Calculated properties

Formula, Space group, Method, Resistivity times mean free path along worst axis [×10⁻¹⁶ Ω m²]
LaCoCu, P2_1/c, r2SCAN, 29.0